Within Boltzmann equation in PET-MAD, on a structure that the potential relaxed and DFT didn't, CaMg2BiP (space group P3m1) (temperature: 300, grain: 50) is found to have a mean lattice thermal conductivity at 300 K by the Boltzmann equation in a learned potential of 2.74 W/(m K), a lattice thermal conductivity in its best direction at 300 K by the Boltzmann equation in a learned potential of 2.85 W/(m K), a lattice thermal conductivity in its worst direction at 300 K by the Boltzmann equation in a learned potential of 2.52 W/(m K), a ratio of the best direction's lattice thermal conductivity to the worst's at 300 K by the Boltzmann equation in a learned potential of 1.13, a mean lattice thermal conductivity with one isotope of each element at 300 K by the Boltzmann equation in a learned potential of 2.76 W/(m K) and a mean width of the phonons, as a share of their frequency, at 300 K by the Boltzmann equation in a learned potential of 2.01 %.
rhombohedral MnHfCl<sub>6</sub> (space group R-3) was studied in r²SCAN+U+rVV10, where its energy above hull equals 28 meV/atom, its density equals 3.91 g/cm³ and its formation energy with spin-orbit coupling equals -1.899 eV/atom.
orthorhombic ordered Mg<sub>0.75</sub>Zn<sub>0.25</sub>Se<sub>0.5</sub>Te<sub>0.5</sub> (space group Pmm2) was studied in LDA (remark: doubtful: it includes the strain energy of another functional's geometry), where its formation energy equals -0.87 eV per atom.
Within r²SCAN+SOC, rhombohedral MgZr<sub>3</sub>Co<sub>8</sub> (space group R3m) is found to have a magnetic anisotropy constant of 0.11 MJ/m³, a magnetic anisotropy energy of 0.014 meV per magnetic atom, a magnetic anisotropy field of 0.45 T, a magnetic hardness parameter of 0.60, a bound on the energy product of 79 kJ/m³ and a spin magnetisation of 0.63 T.